Computed values

r²SCAN+rVV10 gives Cs₂Rb₂ZnBi₂ (R3̄m, #166) an electron mass (in the ab plane) of 0.24 m_e and an electron mass (along c) of 0.26 m_e.

r2SCAN predicts that Ag₅BiSe₄ (Immm, #71) has an electron mass (along a) of 0.13 m_e, an electron mass (along b) of 0.25 m_e and an electron mass (along c) of 38 m_e.

r2SCAN gives Cu₂MgO₄ (Cmcm, #63) an electron mass (along a) of 0.78 m_e, an electron mass (along b) of 1.9 m_e and an electron mass (along c) of 2.1 m_e.

r2SCAN gives TaNb₂O₇F (Cmmm, #65) an electron mass (along c) of 0.30 m_e, an electron mass (along a) of 1.1 m_e and an electron mass (along b) of 3.4 m_e.